Simulation summary

Q: What does r2SCAN meta-GGA give for La₅AlSn₂ [I4/mcm, No. 140]?
A: The site moments (Al) is -0.03 μB and the site moments (Sn) is -0.03 μB.

Q: What does r2SCAN meta-GGA give for Ni5PdSe8 [F-43m]?
A: The site moments (Pd) is -0.09 μB.

Task: estimate the r2SCAN meta-GGA result for Th2Fe17H3 [R-3m].
Answer: site moments (Th) -0.29 μB

Q: What does r2SCAN+U give for Li₅Ni₄FeO₁₀ [C2/m, No. 12]?
A: The site moments (Fe) is 3.97 μB.

Task: estimate the r2SCAN+rVV10 result for Cu₂TaSe₄ [P4̄2m, No. 111].
Answer: site moments (Cu) 0.10 μB and site moments (Se) 0.07 μB

Task: estimate the r2SCAN meta-GGA result for Zr₃Mn₂Au [P4/mmm, No. 123].
Answer: site moments (Mn) 3.72 μB

Task: estimate the r2SCAN meta-GGA result for FeNiIr₂ [I4̄m2, No. 119].
Answer: site moments (Fe) 3.15 μB and site moments (Ni) 0.62 μB

Task: estimate the r2SCAN+rVV10 result for Cr₂TaTe₆ [C2/m, No. 12].
Answer: site moments (Cr) 3.01 μB and site moments (Ta) 0.12 μB

Task: estimate the r2SCAN+U result for K₃Pu(PO₄)₂ [P2₁/m, No. 11].
Answer: site moments (Pu) 4.46 μB

Q: What does r2SCAN meta-GGA give for Cr₃Se₂S₂ [C2/m, No. 12]?
A: The site moments (Se) is -0.14 μB and the site moments (S) is -0.08 μB.

Q: What does r2SCAN+U give for TlCeIn₂Br₆ [R3, No. 146]?
A: The site moments (Ce) is 1.01 μB.

Q: What does r2SCAN meta-GGA give for AgMnTiS₄ [Imma, No. 74]?
A: The site moments (Ag) is -0.04 μB, the site moments (Mn) is 3.74 μB and the site moments (Ti) is 0.24 μB.

Q: What does r2SCAN+rVV10 give for BaEuAu₂As₂ [P3̄m1, No. 164]?
A: The site moments (Eu) is 6.84 μB.

Q: What does r2SCAN+U give for Eu₂CrSnO₆ [Fm3̄m, No. 225]?
A: The site moments (Eu) is 6.51 μB and the site moments (Cr) is 2.33 μB.

Task: estimate the r2SCAN meta-GGA result for Ni₄Rh₇Ir [P1̄, No. 2].
Answer: site moments (Ir) 0.24 μB

Q: What does r2SCAN+U give for KNp(SO₄)₂ [P1̄, No. 2]?
A: The site moments (Np) is 3.56 μB.

Q: What does r2SCAN meta-GGA give for RbAgInF6 [C2]?
A: The site moments (Ag) is 0.59 μB.

Task: estimate the r2SCAN meta-GGA result for Fe₂Co [P4/mmm, No. 123].
Answer: site moments (Co) 1.92 μB

Task: estimate the r2SCAN meta-GGA result for Na₃LiU₃S₈ [R3̄m, No. 166].
Answer: site moments (U) 1.91 μB

Task: estimate the r2SCAN meta-GGA result for CaCl₃F₁₂ [R3c, No. 161].
Answer: site moments (Cl) 0.08 μB

Task: estimate the r2SCAN meta-GGA result for Hf₂ZrTaCo₈ [R3m, No. 160].
Answer: site moments (Zr) -0.21 μB and site moments (Ta) -0.13 μB

Q: What does r2SCAN+U give for NaCoScCl₆ [P3̄1c, No. 163]?
A: The site moments (Co) is 2.69 μB and the site moments (Cl) is 0.03 μB.

Q: What does r2SCAN meta-GGA give for GdFe₄Al₈ [I4/mmm, No. 139]?
A: The site moments (Gd) is 7.19 μB and the site moments (Fe) is -2.03 μB.

Task: estimate the r2SCAN+rVV10 result for Mn₂PdTe₆ [P3̄1m, No. 162].
Answer: site moments (Mn) 3.66 μB, site moments (Pd) 0.03 μB and site moments (Te) -0.13 μB